At the DFT-r2SCAN level, Sr2InTaO6 (space group P21/c) shows a maximum polar-mode LO frequency ω_LO of 726 1/cm.